compound; space group; theory; result
CuMnGaSe3; Cm, #8; r2SCAN meta-GGA; largest sphere-integrated spin magnetisation 4.23 μB
Sr3Ga2Sb4; C2/c, #15; r2SCAN+rVV10; "mean phonon frequency ⟨ω⟩ for Sr atoms 98 cm^-1; mean phonon frequency ⟨ω⟩ for Ga atoms 145 cm^-1; mean phonon frequency ⟨ω⟩ for Sb atoms 106 cm^-1"